{"compound": "hexagonal GdCo(11-20) surface", "space_group": "P6_3/mmc", "method": "r²SCAN", "surface formation energy [J/m^2]": 1.4}
{"compound": "Cs3K3Te4Se2", "space_group": "P-62m", "method": "r2SCAN+rVV10", "E above hull [meV atom⁻¹]": 68, "cohesive energy [eV per atom]": 2.74, "density [g/cm^3]": 3.67, "formation energy per atom including spin-orbit coupling [eV per atom]": -1.028}
{"compound": "triclinic Ba2UOsO8", "space_group": "P-1", "method": "r2SCAN shifted to the HSE06 gap", "principal refractive index at 589 nm (20° from a)": 1.91, "refractive index at 589 nm for light polarized at 37° to b": 2.28, "n(589 nm) at 41° from c": 2.32}
{"compound": "MgAl2Se4/Bi2Se3 bilayer", "method": "r2SCAN+rVV10", "remark": "unreliable, as it has next to no gap", "interface binding energy [meV/Å^2]": 12.43, "vertical distance between the layers [Å]": 3.514}
{"compound": "rhombohedral cadmium oxide", "space_group": "R3m", "method": "r2SCAN+SOC", "remark": "The undoped crystal's own electrons and holes change the coefficient by 10 μV/K or more up to 10¹⁹ per cm³ at 300 K, up to 10²⁰ at 600 K and up to 10²⁰ at 900 K, and the second set's often at heavier doping and lower temperature too. Those values, of which some even have their sign reversed, hang on the gap, and on giving electrons and holes the same relaxation time. r2SCAN usually makes a gap too narrow. HSE06 gives these bands a gap of 1.05 eV", "Seebeck tensor component S_aa at 300 K without doping [μV/K]": -155, "Seebeck tensor component S_aa at 600 K without doping [μV/K]": -106, "Seebeck tensor component S_aa at 900 K without doping [μV/K]": -91, "undoped c-axis Seebeck coefficient at 900 K [μV/K]": -113}
{"compound": "HgV2O6", "space_group": "C2/m", "method": "r²SCAN", "remark": "without LO-TO splitting", "highest optical phonon frequency at Γ [1/cm]": 979}
{"compound": "tetragonal MnNi14Sb", "space_group": "P4/mmm", "method": "r2SCAN+SOC", "μ₀M_spin [T]": 0.79}
{"compound": "trigonal EuZn2P2", "space_group": "P-3m1", "method": "rVV10", "theoretical electronic band gap [eV]": 0.0}
{"compound": "orthorhombic ScMgInGa", "space_group": "Pmmm", "method": "r²SCAN", "interband ε_2 at 0.5 eV": 24, "interband ε_2 at 0.75 eV": 21, "interband ε_2 at 1 eV": 19, "interband ε_2 at 1.25 eV": 19, "interband ε_2 at 1.5 eV": 34, "interband ε_2 at 2 eV": 33}
{"compound": "monoclinic HfZr2Sn4Sb2", "space_group": "C2", "method": "r²SCAN", "avg. Bader charge (Hf) [e]": 1.27, "avg. Bader charge (Zr) [e]": 1.28, "avg. Bader charge (Sn) [e]": -0.54, "avg. Bader charge (Sb) [e]": -0.84}
{"compound": "cubic CuSi2", "space_group": "Fm-3m", "method": "r²SCAN", "density [g/cm^3]": 4.501, "mean nearest-neighbour distance [Å]": 2.430, "unit-cell edge length a [Å]": 5.611, "mean distance between the copper site and the 8 closest atoms [Å]": 2.430}
{"compound": "La2Pd4InSi3", "space_group": "P-4m2", "method": "r²SCAN", "In NQCC (absolute value) [MHz]": 186, "In NQR frequency ν_NQR (highest line) [MHz]": 31.0}
{"compound": "tetragonal C24H20AlCl4P", "space_group": "I-4", "method": "r2SCAN+rVV10", "E above hull [meV atom⁻¹]": 134, "cohesive energy [eV per atom]": 5.07, "density [g/cm^3]": 1.49}
{"compound": "cubic ZrIr2Zn", "space_group": "Fm-3m", "method": "r²SCAN", "wavelength of the dip in R(λ) [nm]": 520, "R at the reflectance dip [%]": 36}
{"compound": "monoclinic Ba4Ag3Te", "space_group": "Pm", "method": "r²SCAN", "elastic constant C46 [GPa]": 1.6}
{"compound": "orthorhombic YVSb3", "space_group": "Pbcm", "method": "r²SCAN", "DOS(E_F) [per eV per atom]": 0.35}